First-principles data

crystal  symmetry  functional  remark  result
h-TiAl2  -  r²SCAN  -  volume of the conventional unit cell (12 atoms) 188.6 Å³
Mg3ZnO4  Pm-3m  HSE  -  volume of the conventional unit cell (8 atoms) 75.28 Å³; volume per atom 9.410 Å³
NiO  Fm-3m  r²SCAN  doubtful  volume of the conventional unit cell (Z = 4) 69.60 Å³; volume per atom 8.700 Å³
Cu2ZnSiSe4  I-4  GGA-PBEsol  -  volume of the conventional unit cell (16 atoms) 331.7 Å³
rock-salt InN  Fm-3m  LAK  -  volume of the conventional unit cell 104.1 Å³; number of atoms in the cell 8
Mg6CuZn  I4/mmm  PET-OMat-S (machine-learned potential)  -  volume of the conventional unit cell (16 atoms) 314.9 Å³
Mg2Cd2HgTe5  R3m  r2SCAN+rVV10+SOC  -  volume of the conventional unit cell (hexagonal axes) 1022 Å³; number of formula units Z 3
CaGa4  I4/mmm  LDA  -  volume of the conventional unit cell 191.3 Å³; number of atoms in the cell 10
CrAlB3  Cm  SevenNet-0 (machine-learned potential)  -  volume of the conventional unit cell 89.86 Å³; number of atoms in the cell 10
PbCl2  P-62m  r2SCAN+rVV10  -  volume of the conventional unit cell (9 atoms) 225.2 Å³; volume per atom 25.02 Å³
MgZnAl  Imma  AM05  -  volume of the conventional unit cell 207.6 Å³; number of formula units Z 4
Sc2HfRh5B2  P4/mbm  r²SCAN  -  volume of the conventional unit cell 279.0 Å³; number of formula units Z 2
La3PS2  C2/m  HSEsol  -  volume of the conventional unit cell (Z = 2) 304.1 Å³; volume per atom 25.34 Å³
In2GaAlAs4  I-42m  PET-MAD-S 1.6 (machine-learned potential)  -  volume of the conventional unit cell 408.3 Å³; number of formula units Z 2; volume per atom 25.52 Å³
Co8Ni5  R-3m  r²SCAN  -  volume of the conventional unit cell (hexagonal axes) 423.9 Å³; number of formula units Z 3
Ru2RhNiAl4  Pmm2  GGA-PBEsol  -  volume of the conventional unit cell (Z = 1) 102.7 Å³
Ba  Im-3m  r²SCAN  -  volume of the conventional unit cell 130.1 Å³; number of atoms in the cell 2; volume per atom 65.05 Å³
cubic AlP  -  GGA-PBE  -  volume of the conventional unit cell (Z = 4) 167.0 Å³; volume per atom 20.87 Å³
RuCuGaAl  F-43m  HSE03  -  volume of the conventional unit cell (Z = 4) 212.7 Å³; volume per atom 13.30 Å³
Na3Cr4O8  R-3m  r²SCAN  -  volume of the conventional unit cell (hexagonal axes) 466.2 Å³; number of atoms in the cell 45; volume per atom 10.36 Å³
MgPt2Ga  Fm-3m  WC  -  volume of the conventional unit cell (16 atoms) 241.8 Å³
Ca3AuIn3Ge2  P-62m  r²SCAN  -  volume of the conventional unit cell 211.7 Å³; number of atoms in the cell 9
AgCd  Pm-3m  GGA-PBEsol  -  volume of the conventional unit cell (Z = 1) 36.20 Å³
As3P  P-3m1  optPBE-vdW  -  volume of the conventional unit cell 206.0 Å³; number of atoms in the cell 8